DFT results

Crystal & Symmetry & Method & Result \\
\hline
CrCuF₆ & R3̄ & r²SCAN+U & n-type DOS effective mass 16 m_e; N_c at 300 K 1.6e+21 cm^-3; energy separation to the next conduction band of the same spin 0.00 eV; exchange splitting between the conduction band minima of the two spin channels 3.71 eV; effective mass of a hole (m*_h) 3.1 m_e; density of states effective mass of holes 5.6 m_e \\
UCm₆O₁₂ & R3̄ & r2SCAN & n-type DOS effective mass 22 m_e; N_c at 300 K 2.5e+21 cm^-3; energy separation to the next conduction band of the same spin 0.68 eV; effective mass of a hole (m*_h) 14 m_e; density of states effective mass of holes 13 m_e; effective density of states at the valence band edge at 300 K 1.2e+21 cm^-3 \\
CoKC₄O₄ & C2/c & r2SCAN & n-type DOS effective mass 9.4 m_e; N_c at 300 K 7.2e+20 cm^-3; energy separation between the two lowest conduction bands 0.00 eV; effective mass of a hole (m*_h) 21 m_e; density of states effective mass of holes 16 m_e; effective density of states at the valence band edge at 300 K 1.6e+21 cm^-3 \\
TlErMo2O8 & P-3m1 & r2SCAN & n-type DOS effective mass 4.8 m_e; N_c at 300 K 2.6e+20 cm^-3; energy separation between the two lowest conduction bands 0.00 eV; effective mass of a hole (m*_h) 1.8 m_e; density of states effective mass of holes 2.2 m_e; effective density of states at the valence band edge at 300 K 8.3e+19 cm^-3 \\
GaCrRuO6 & P42nm & r²SCAN+U & n-type DOS effective mass 2.7 m_e; N_c at 300 K 1.1e+20 cm^-3; energy separation to the next conduction band of the same spin 0.08 eV; effective mass of a hole (m*_h) 3.4 m_e; density of states effective mass of holes 6.0 m_e; effective density of states at the valence band edge at 300 K 3.7e+20 cm^-3 \\
HfMn₂Ba₃O₉ & P6₃/mmc & r²SCAN+U & n-type DOS effective mass 30 m_e; N_c at 300 K 4.2e+21 cm^-3; energy separation to the next conduction band of the same spin 0.00 eV; effective mass of a hole (m*_h) 2.2 m_e; density of states effective mass of holes 2.0 m_e; effective density of states at the valence band edge at 300 K 7.2e+19 cm^-3 \\
C25H35NO4 & P1 & r²SCAN+rVV10 & n-type DOS effective mass 12 m_e; N_c at 300 K 1e+21 cm^-3; energy separation between the two lowest conduction bands 0.26 eV; effective mass of a hole (m*_h) 7.5 m_e; density of states effective mass of holes 7.2 m_e; effective density of states at the valence band edge at 300 K 4.8e+20 cm^-3 \\
VNiAsO₆ & P3̄1c & r²SCAN+U & n-type DOS effective mass 1.5 m_e; N_c at 300 K 4.4e+19 cm^-3; energy separation to the next conduction band of the same spin 0.01 eV; effective mass of a hole (m*_h) 3.8 m_e; density of states effective mass of holes 11 m_e; effective density of states at the valence band edge at 300 K 9.7e+20 cm^-3 \\
PuSc₂Li₃Se₆ & C2/m & r2SCAN & n-type DOS effective mass 12 m_e; N_c at 300 K 1.1e+21 cm^-3; energy separation to the next conduction band of the same spin 0.04 eV; density of states effective mass of holes 19 m_e; effective density of states at the valence band edge at 300 K 2e+21 cm^-3; separation of the two highest valence bands in the VBM spin channel 0.06 eV \\
HgAg₂GeTe₄ & I4̄ & r²SCAN+rVV10 & n-type DOS effective mass 0.024 m_e; N_c at 300 K 9.3e+16 cm^-3; energy separation between the two lowest conduction bands 1.78 eV; effective mass of a hole (m*_h) 0.51 m_e; density of states effective mass of holes 1.1 m_e; effective density of states at the valence band edge at 300 K 3.1e+19 cm^-3 \\
C₁₅H₁₃NO₃ & P1̄ & r²SCAN+rVV10 & n-type DOS effective mass 5.6 m_e; N_c at 300 K 3.3e+20 cm^-3; energy separation between the two lowest conduction bands 0.11 eV; effective mass of a hole (m*_h) 4.1 m_e; density of states effective mass of holes 4.4 m_e; effective density of states at the valence band edge at 300 K 2.3e+20 cm^-3 \\
PuCd₃O₆ & R3̄ & r2SCAN & n-type DOS effective mass 9.8 m_e; N_c at 300 K 7.7e+20 cm^-3; energy separation to the next conduction band of the same spin 0.00 eV; exchange splitting between the conduction band minima of the two spin channels 0.21 eV; effective mass of a hole (m*_h) 9.6 m_e; density of states effective mass of holes 12 m_e \\
CrRb₂I₂Cl₂ & Cmce & r²SCAN+U+rVV10 & n-type DOS effective mass 4.0 m_e; N_c at 300 K 2e+20 cm^-3; energy separation to the next conduction band of the same spin 0.00 eV; exchange splitting between the conduction band minima of the two spin channels 2.19 eV; effective mass of a hole (m*_h) 1.6 m_e; density of states effective mass of holes 3.8 m_e \\
Pt₂RbSe₃ & R3̄m & r²SCAN+rVV10 & n-type DOS effective mass 0.88 m_e; N_c at 300 K 2.1e+19 cm^-3; energy separation between the two lowest conduction bands 0.43 eV; effective mass of a hole (m*_h) 1.5 m_e; density of states effective mass of holes 5.3 m_e; effective density of states at the valence band edge at 300 K 3.1e+20 cm^-3 \\
Sr₂P₂O₇ & C2/m & r2SCAN & n-type DOS effective mass 0.51 m_e; N_c at 300 K 9.2e+18 cm^-3; energy separation between the two lowest conduction bands 1.56 eV; effective mass of a hole (m*_h) 3.4 m_e; density of states effective mass of holes 3.8 m_e; effective density of states at the valence band edge at 300 K 1.9e+20 cm^-3 \\
Ag₂Sr₂TeSF₂ & P4mm & r2SCAN & n-type DOS effective mass 0.34 m_e; N_c at 300 K 5e+18 cm^-3; energy separation between the two lowest conduction bands 1.91 eV; effective mass of a hole (m*_h) 0.76 m_e; density of states effective mass of holes 6.0 m_e; effective density of states at the valence band edge at 300 K 3.7e+20 cm^-3 \\
BaAg4Te3 & P4/mmm & r²SCAN+rVV10 & n-type DOS effective mass 0.38 m_e; N_c at 300 K 5.9e+18 cm^-3; energy separation between the two lowest conduction bands 1.32 eV; effective mass of a hole (m*_h) 0.81 m_e; density of states effective mass of holes 3.6 m_e; effective density of states at the valence band edge at 300 K 1.7e+20 cm^-3 \\
MnAgK₃Cl₆ & R3̄c & r²SCAN+U+rVV10 & n-type DOS effective mass 0.48 m_e; N_c at 300 K 8.3e+18 cm^-3; energy separation to the next conduction band of the same spin 0.60 eV; effective mass of a hole (m*_h) 10 m_e; density of states effective mass of holes 14 m_e; effective density of states at the valence band edge at 300 K 1.4e+21 cm^-3 \\
BaPtIrO6 & P312 & r2SCAN & n-type DOS effective mass 6.0 m_e; N_c at 300 K 3.7e+20 cm^-3; energy separation to the next conduction band of the same spin 0.33 eV; effective mass of a hole (m*_h) 6.4 m_e; density of states effective mass of holes 10 m_e; effective density of states at the valence band edge at 300 K 8.5e+20 cm^-3 \\
C₁₂H₁₃N₃O₅ & P1̄ & r²SCAN+rVV10 & n-type DOS effective mass 8.5 m_e; N_c at 300 K 6.2e+20 cm^-3; energy separation between the two lowest conduction bands 0.07 eV; effective mass of a hole (m*_h) 15 m_e; density of states effective mass of holes 12 m_e; effective density of states at the valence band edge at 300 K 1.1e+21 cm^-3 \\
SnTiCsBr₆ & C2 & r²SCAN+U+rVV10 & n-type DOS effective mass 7.5 m_e; N_c at 300 K 5.1e+20 cm^-3; energy separation to the next conduction band of the same spin 0.04 eV; exchange splitting between the conduction band minima of the two spin channels 0.68 eV; effective mass of a hole (m*_h) 5.6 m_e; density of states effective mass of holes 6.3 m_e \\
Cu₂SrSiS₄ & I222 & r2SCAN & n-type DOS effective mass 0.47 m_e; N_c at 300 K 8e+18 cm^-3; energy separation between the two lowest conduction bands 1.03 eV; effective mass of a hole (m*_h) 0.52 m_e; density of states effective mass of holes 0.51 m_e; effective density of states at the valence band edge at 300 K 9.2e+18 cm^-3 \\
Mg₂K₂AsP & P4mm & r²SCAN+rVV10 & n-type DOS effective mass 0.21 m_e; N_c at 300 K 2.4e+18 cm^-3; energy separation between the two lowest conduction bands 0.33 eV; effective mass of a hole (m*_h) 0.86 m_e; density of states effective mass of holes 3.1 m_e; effective density of states at the valence band edge at 300 K 1.4e+20 cm^-3 \\
VCaO₃ & P1̄ & r²SCAN+U & n-type DOS effective mass 1.1 m_e; N_c at 300 K 3.1e+19 cm^-3; energy separation to the next conduction band of the same spin 0.71 eV; effective mass of a hole (m*_h) 4.5 m_e; density of states effective mass of holes 18 m_e; effective density of states at the valence band edge at 300 K 1.8e+21 cm^-3 \\